Calculated properties

CuSi15B8P8 [C2]
functional: r²SCAN
magnetic moment per formula unit: 0.00 μB

Ag$_2$As$_2$CdCs$_2$ [C2/m, monoclinic]
functional: r2SCAN+rVV10
magnetic moment per formula unit: 0.00 μB

zirconium tin carbide MAX phase
functional: r²SCAN
magnetic moment per formula unit: 0.00 μB

As$_2$Ni$_4$Y [P4$_2$/mnm, tetragonal]
functional: PBE
magnetic moment per formula unit: 0.00 μB

Se$_5$Ti [Fmm2, orthorhombic]
functional: r2SCAN+D4
magnetic moment per formula unit: 0.00 μB

CuFePd$_2$ [P4/mmm, tetragonal]
functional: TM
remark: other calculations of this phase find no net moment
magnetic moment per formula unit: 3.55 μB

CoMgMnPt [F$\bar{4}$3m, cubic]
functional: rMS-RPBEl
remark: another spin order may be lower
magnetic moment per formula unit: 4.97 μB

MnO$_6$Pt$_3$ [Cmmm, orthorhombic]
functional: SOGGA
remark: not the ground state
magnetic moment per formula unit: 4.83 μB

Pt$_2$ReTa$_4$ [I4/mmm, tetragonal]
functional: PBEsol
magnetic moment per formula unit: 0.00 μB

Br$_4$LiRu [I$\bar{4}$, tetragonal]
functional: PBEsol+SOC
remark: doubtful: a missing or small moment may come from starting with too little spin, or none; another spin order may be lower
magnetic moment per formula unit: 1.01 μB

Mo$_2$O$_8$V [P$\bar{3}$m1, trigonal]
functional: r²SCAN
remark: another spin order may be lower
magnetic moment per formula unit: 1.00 μB

Cr$_3$Mn$_4$Ru [Pmmm, orthorhombic]
functional: OFR2
remark: doubtful; another spin order may be lower
magnetic moment per formula unit: 5.66 μB

MgV2O4 [Imma]
functional: PBE
remark: other calculations of this phase find no net moment
magnetic moment per formula unit: 4.00 μB

Li2Mo3S4 [P1]
functional: r²SCAN
magnetic moment per formula unit: 0.00 μB

KO$_6$U$_2$ [P4bm, tetragonal]
functional: r2SCAN+U
magnetic moment per formula unit: 0.00 μB

Be$_3$Hf$_2$Pt [P6$_3$/mmc, hexagonal]
functional: PBEsol
magnetic moment per formula unit: 0.00 μB

CsF$_{40}$In$_6$N$_2$O$_4$RbSc$_6$ [Pm, monoclinic]
functional: r²SCAN
magnetic moment per formula unit: 0.00 μB

Nb$_3$Te$_4$ [P6$_3$/m, hexagonal]
functional: LDA
magnetic moment per formula unit: 0.00 μB

cubic BiZr3N [Pm-3m, #221]
functional: r²SCAN
magnetic moment per formula unit: 2.44 μB

AgCs$_2$LiTe$_4$ [I$\bar{4}$m2, tetragonal]
functional: r²SCAN
magnetic moment per formula unit: 0.00 μB

Nd$_3$Ni$_2$O$_9$Ta [P2$_1$/c, monoclinic]
functional: r²SCAN
remark: 4f moments left out
magnetic moment per formula unit: 0.00 μB

FeO$_6$Si$_2$Sr [P2$_1$/c, monoclinic]
functional: r2SCAN+U
magnetic moment per formula unit: 0.00 μB

Ge$_4$P$_{16}$Si$_5$Te$_4$Zn$_{10}$ [I$\bar{4}$, tetragonal]
functional: r2SCANh
magnetic moment per formula unit: 0.00 μB

Ta$_9$W [P4/mmm, tetragonal]
functional: r²SCAN
magnetic moment per formula unit: 0.00 μB

C49 titanium disilicide
functional: r2SCAN+rVV10
magnetic moment per formula unit: 0.00 μB

hexagonal ZnIn2S4 [P-3m1]
functional: r2SCAN+rVV10
magnetic moment per formula unit: 0.00 μB

LaNiO$_4$Sr [I4mm, tetragonal]
functional: AM05
magnetic moment per formula unit: 0.20 μB

CuHgPS$_4$ [Pc, monoclinic]
functional: r2SCAN+rVV10
magnetic moment per formula unit: 0.00 μB

calcium stannate (CaSnO$_3$) [Pnma, orthorhombic]
functional: r2SCAN+rVV10
magnetic moment per formula unit: 0.00 μB

CrF$_6$LiTl$_2$ [Fm$\bar{3}$m, cubic]
functional: r2SCAN+U
magnetic moment per formula unit: 3.0 μB

CsMnHfAsS2 [Cmcm]
functional: r²SCAN
magnetic moment per formula unit: 0.00 μB

BeMg$_2$S$_3$ [Cmc2$_1$, orthorhombic]
functional: HSE06
magnetic moment per formula unit: 0.00 μB